DFT results

| Crystal | Space group | Theory | Result |
|---|---|---|---|
| In4GaN5 | Immm | AM05 | cell volume 238.9 Å³; number of atoms in the cell 20 |
| Cs2NaTaS4 | Fddd | DFT-PBE | cell volume (Z = 8) 2347 Å³ |
| Rh9Sc3Ba2 | Immm, #71 | DFT-r2SCAN | cell volume 531.4 Å³; number of formula units Z 2 |
| Gd5Mg3 | P4/mmm | DFT-r2SCAN | cell volume (Z = 1) 239.3 Å³ |
| zinc selenide | R3m, #160 | DFT (LDA) | cell volume (hexagonal axes) 800.2 Å³; number of formula units Z 18 |
| ScB2C | Pmma, #51 | PET-OMat-S (machine-learned potential) | cell volume 78.03 Å³; number of atoms in the cell 8 |
| Cu6GeTe2 | R-3m, #166 | rev-vdW-DF2 | cell volume (hexagonal axes) 460.1 Å³; number of atoms in the cell 27 |
| RuRh2Pt | P4mm | DFT-r2SCAN | cell volume 56.35 Å³; number of formula units Z 1 |